Simulation summary

Q: What does r2SCAN+U, by a search for non-collinear orders give for infinite-layer SrCuO2 [P4/mmm]?
A: The net magnetic moment (non-collinear calculation) is 0.00 μB per formula unit.